According to DFT-r2SCAN, Cu3TiP4O16 in #6 has a stiffness matrix element C46 of 9.2 GPa.
At the DFT-HSE06 level, vacancy-mediated Zn diffusion on the Cd sublattice in CdTe (doubly negative) shows an E_m (3D) of 1.33 eV and a maximum E_saddle among steps that move the dopant of 1.33 eV.